Zn₃Sn₂Se₂Te₃ (C2/m) by LDA => cell volume V 474.4 Å³, number of atoms in the cell 20
Tl(OH)F2 (C2) by r2SCAN+rVV10 => cell volume V 245.4 Å³, number of formula units Z 4, volume per atom 12.27 Å³
WCu (P4/nmm) by LDA => cell volume V 53.86 Å³, number of atoms in the cell 4
Pb₂NbO₂(SeO₃)₂Cl (P2₁) by HSE06 => cell volume V (28 atoms) 483.8 Å³, volume per atom 17.28 Å³
CsScThBTe2 (P3m1) by r2SCAN => cell volume V (6 atoms) 185.3 Å³, volume per atom 30.89 Å³
Ga3TeSe2 (C2/m) by PET-OMat-S+D3(BJ) (machine-learned potential) => cell volume V 633.9 Å³, number of formula units Z 4
B₅As₃Sb₂ (C2) by r2SCAN+D3(BJ) => cell volume V 302.9 Å³, number of formula units Z 2
PbCuSeF (P4/nmm) by LDA => cell volume V 137.3 Å³, number of formula units Z 2
CaBi2O4 (P-1) by r2SCAN => cell volume V 484.7 Å³, number of atoms in the cell 28
Li2Ca11Si4S14 (P-3m1) by r2SCAN+rVV10 => cell volume V 679.5 Å³, number of atoms in the cell 31
ZrNbO₄ (P2₁2₁2) by PBE => cell volume V (Z = 2) 149.3 Å³, volume per atom 12.44 Å³
PbGe₄S₅ (I4/mmm) by r2SCAN => cell volume V (Z = 2) 441.6 Å³
NiP (Cmc21) by r2SCAN => cell volume V (Z = 12) 293.8 Å³
La₂Bi (I4/mmm) by rMS-RPBEl => cell volume V (Z = 4) 408.3 Å³, volume per atom 34.02 Å³
CoRh₂Pt₅ (Fmmm) by r2SCAN => cell volume V 467.2 Å³, number of formula units Z 4
CrRuO5 (P-421m) by r2SCAN+rVV10 => cell volume V 613.8 Å³, number of atoms in the cell 56
SrMgZn₂ (R3̄m) by MACE-MPA-0 (machine-learned potential) => cell volume V (hexagonal axes) 312.3 Å³, number of formula units Z 3
HgGa₂S₂ (P3̄m1) by r2SCAN+rVV10 => cell volume V (80 atoms) 1778 Å³
ordered Hf₀.₇₅Ti₀.₂₅C (R3̄m) by LDA => cell volume V (hexagonal axes) 274.7 Å³, number of atoms in the cell 24
Hf₂WSiO₈ (I4̄m2) by PBE => cell volume V (24 atoms) 289.3 Å³, volume per atom 12.05 Å³
V2H (I41/amd) by r2SCAN => cell volume V (Z = 8) 227.8 Å³, volume per atom 9.490 Å³
TaV₂Pd₂ (Fmmm) by PBEsol (remark: doubtful: it relaxed to a cell whose proportions differ from the given one's by over 8%) => cell volume V (20 atoms) 291.9 Å³, volume per atom 14.59 Å³
tetragonal barium tetrafluorostannate by PBE+D3(BJ) => cell volume V (12 atoms) 210.1 Å³
Co₂MnWP₂ (Pmn2₁) by PBE => cell volume V 141.7 Å³, number of atoms in the cell 12
L21 Pd₂ZrSn by vdW-DF2 => cell volume V 317.4 Å³, number of atoms in the cell 16
Mg₄Si₃GeN₈ (P1) by PBEsol => cell volume V 174.8 Å³, number of formula units Z 1, volume per atom 10.92 Å³
ZnCd₂STe₂ (P3m1) by PBEsol => cell volume V (Z = 1) 173.8 Å³
C₇H₈BrNO₂ (P2₁/c) by r2SCAN+rVV10 => cell volume V (Z = 4) 774.4 Å³
Sc₂SnSe (R3̄m) by PET-OMAD-S (machine-learned potential) => cell volume V (hexagonal axes) 258.7 Å³, number of formula units Z 3
Pt₄AgTiCu₄ (Pmmm) by HSE06 => cell volume V 141.4 Å³, number of atoms in the cell 10, volume per atom 14.14 Å³
HfSeH₂ (R3m) by r2SCAN => cell volume V (hexagonal axes, 12 atoms) 142.6 Å³, volume per atom 11.89 Å³
NbGeSe (P4/nmm) by r2SCAN+D3(BJ) (remark: doubtful: the cells may differ in a second way, such as a distortion that only some of them made, so their differences needn't come from the stated change) => cell volume V 105.4 Å³, number of atoms in the cell 6, volume per atom 17.57 Å³